Simulation summary

formula	symmetry	case	lab value	functional	remark	result
LaZn11Ga	C2/m	-	-	DFT-r2SCAN	-	electric field gradient (EFG) V_zz at lanthanum nuclei 2.57 ×10²¹ V/m²; η_Q(La) 0.46; La quadrupolar coupling magnitude 12.8 MHz; highest La NQR frequency 2.69 MHz; electric field gradient (EFG) V_zz at gallium nuclei -3.28 ×10²¹ V/m²; η_Q(Ga) 0.47
Rb2CdSe2O6	#166	V(Cd)	-	DFT-HSE06	-	transition level ε(2+/3+) measured down from the CBM 5.29 eV; transition level ε(+/2+) measured down from the CBM 5.04 eV; transition level ε(0/+) measured down from the CBM 4.77 eV
AgPtAsS2	Cmc21	-	-	r2SCAN+rVV10, harmonic	-	lowest Γ-point optical phonon frequency (r2SCAN, negative if imaginary) 40 cm⁻¹; r2SCAN wavenumber of the highest optical mode at Γ excluding the non-analytical term 378 cm⁻¹; lowest r2SCAN phonon frequency at zone-boundary points q = G/2 (negative if imaginary) 3 cm⁻¹; largest-magnitude imaginary frequency in the r2SCAN phonon spectrum (shown as negative, 0 if none) 0 cm⁻¹; max. phonon freq. (r2SCAN) 380 cm⁻¹; r²SCAN mean phonon frequency 199 cm⁻¹
vacancy-ordered double perovskite SnCs2Cl6	-	at a temperature of 300 K	-	r2SCAN+rVV10	-	cubic anharmonic force as a percentage of the harmonic force at classical thermal displacements 23; percentage of the inverse lifetime of heat-carrying phonons due to four-phonon collisions 15; coherences' conductivity κ_C as a percentage of total lattice thermal conductivity 13
BiPd4Mn4Sb3	#215	-	-	DFT-r2SCAN	-	lowest optical phonon frequency at Γ (imaginary shown as negative) 75.76 cm⁻¹
alpha-HgI2	P42/nmc	holes	-	r2SCAN+SOC	-	thermoelectric power at 900 K and a carrier density of 1e+18 cm⁻³ 650 uV/K; thermoelectric power at 900 K and a carrier density of 1e+19 cm⁻³ 457 uV/K; thermoelectric power at 900 K and a carrier density of 1e+20 cm⁻³ 272 uV/K; thermoelectric power at 900 K and a carrier density of 1e+21 cm⁻³ 132 uV/K
α-B6O(0001)/hexagonal WS2(0001)	-	-	-	r2SCAN+rVV10	-	W_sep 0.411 J/m2; shortest film–substrate distance 2.40 Å; interfacial dipole energy 0.0215 eV
Fd-3m C(100) on P63mc MoN(10-10)	-	-	-	r2SCAN+rVV10	this method missed its lab check	bulk static dielectric constant of the film material along the film normal 5.79; high-frequency relative permittivity ε_∞ of the film's bulk crystal along the interface normal 5.79
LiN2	R-3m	-	-	vdW-DF3-opt2	-	magnetic moment per atom 0.00 Bohr magnetons per atom
Cu5PdY6	#65	-	-	DFT-r2SCAN	-	(ρλ)_max (worst transport axis) 14.5 ×10⁻¹⁶ Ω m²
MoTaHf2S8	#156	-	-	DFT (LDA)	-	density of states N(E) averaged over approximately E_F ± 0.4 eV 0.329 states/eV per atom
rock salt SrO	-	temperature: 300	thermal conductivity 0.12 W/(cm K) (rocksalt, 298 K)	DFT-PBEsol	-	maximum directional κ_lat at T = 300 K from the phonon BTE with PBEsol force constants 11.51 W/m-K; average κ_L at 300 K without isotope scattering (PBEsol, phonon BTE) 11.54 W/m-K; PBEsol-BTE ratio of four-phonon to total scattering for heat-transporting modes at T = 300 K 13.2 %; PBEsol BTE phonon MFP at 50% thermal conductivity accumulation at 300 K 81.6 nm; phonon thermal conductivity in the a direction at 300 K from the BTE with PBEsol force constants 11.51 W/m-K; lattice thermal conductivity along the b axis at 300 K from the Boltzmann transport equation with PBEsol 11.51 W/m-K
Zr2ON2	#1	-	-	r2SCAN shifted to the HSE06 gap	-	long-wavelength limit of the optical refractive index n_∞ 2.56; ε_∞ 6.54; 589 nm refractive index 2.68; long-wavelength refractive-index anisotropy 0.031; refractive-index anisotropy at 589 nm 0.039; Abbe number V_d 16
CaAgNaCl4	#74	-	-	r2SCAN+rVV10	-	Ag 4d orbital occupancy per atom 9.9; centre of gravity of the occupied Ag 4d states with respect to the top of the valence band -1.21 eV; Cl 3p orbital occupancy per atom 5.7; centre of gravity of the occupied Cl 3p states with respect to the top of the valence band -2.18 eV
PtRuCu2Al6	P3m1	-	-	DFT-PBEsol	-	E_form -0.51 eV atom⁻¹
HoMg2Cu9	P63/mmc	-	-	DFT-r2SCAN	-	modulus of rigidity (G) 47.3 GPa; modulus of elasticity 125 GPa; Poisson ratio 0.32; calculated density 7.68 g/cm³; bulk modulus −V(∂P/∂V) 114 GPa; Ranganathan–Ostoja-Starzewski anisotropy index 0.05
CuZr2Hf	#123	(001) plane strained biaxially by +0.8%	-	DFT-r2SCAN	-	lowest optical phonon frequency at Γ (imaginary shown as negative) 96.55 cm⁻¹
pyrite-type PbO2	Pa-3	+3% uniaxial strain along [111], other dimensions held	-	DFT-PBEsol	-	strain energy per atom 8.032 meV/atom; uniaxial stress (+ tensile, − compressive) 6.766 GPa
Hg	#65	-	Hg (solid, R-3m): bulk modulus 38.2 GPa (solid, below room temperature)	DFT-r2SCAN	-	bulk elastic modulus 30 GPa
Mo3Ta3N4	#99	-	-	DFT-r2SCAN	-	reflectivity (450 nm) 46 %; reflectivity (550 nm) 51 %; reflectivity (633 nm) 53 %; reflectivity (650 nm) 53 %
Er5Sb3	Pnma	-	-	r2SCAN+rVV10	-	average atomic basin volume of erbium from Bader analysis 19.5 Å3; average atomic basin volume of antimony from Bader analysis 38.3 Å3
Bi2La4AsN2	#12	-	-	r2SCAN+rVV10	-	plasma frequency 2.08 eV; RMS Fermi velocity 4.11 ×10⁵ m/s; λ × ρ_0 54.9 ×10⁻¹⁶ Ω m²; lowest free-carrier plasma energy 0.64 eV; largest principal value of ω_p 3.23 eV; ρ_0λ along the best axis 28.5 ×10⁻¹⁶ Ω m²
hexagonal Laves phase Al2Hf	-	V(Al)⁰, 2a position, fractional coordinates 0, 0, 0, aluminum-rich environment	-	DFT-r2SCAN	-	formation energy 1.76 eV
Bi2Hf	#129	-	-	rSCAN	doubtful: it includes the strain energy of another functional's geometry	E_form -0.08 eV atom⁻¹
PtHf3Se8	#164	+1.6% (0001) biaxial strain, out-of-plane dimension fixed	-	r2SCAN+D3(BJ)	-	lowest optical phonon frequency at Γ (imaginary shown as negative) 14.03 cm⁻¹
Ti6GeBi2	#189	-	-	DFT-r2SCAN	-	wavelength of the dip in R(λ) 500 nm; dip reflectance 42 %
B3 AlAs	-	V(As)-Te(As) pair	-	DFT-HSE06	Te_As–v_As can rearrange into a lower defect	transition level ε(0/2+) measured from the VBM 0.92 eV; transition level ε(0/2+) measured down from the CBM 1.17 eV
HfCrAgS4	#10	-	-	DFT-r2SCAN	-	electric field gradient (EFG) V_zz at silver nuclei -2.85 ×10²¹ V/m²; η_Q(Ag) 0.03; electric field gradient (EFG) V_zz at chromium nuclei 1.03 ×10²¹ V/m²; η_Q(Cr) 0.47; Cr quadrupolar coupling magnitude 3.74 MHz; highest Cr NQR frequency 1.94 MHz
Zn2CaO3	#36	-	-	r2SCAN, at 300 K with vibrations	-	phonon-corrected volume V at 300 K from the r2SCAN meta-GGA 13.43 Å³ per atom
Si39C41	#82	-	-	DFT-r2SCAN	-	calculated density 3.23 g/cm³; signed distance to the hull of all other phases (positive above) 41 meV/atom; energy of cohesion 6.43 eV atom⁻¹
NiSbSn	#166	(0001) plane strained biaxially by -1%	-	rSCAN	-	density of states N(E) averaged over approximately E_F ± 0.2 eV 0.498 states/eV per atom
Co6Ti2ZrGe3	#71	-	-	DFT (LDA)	-	magnetic moment per atom 0.40 Bohr magnetons per atom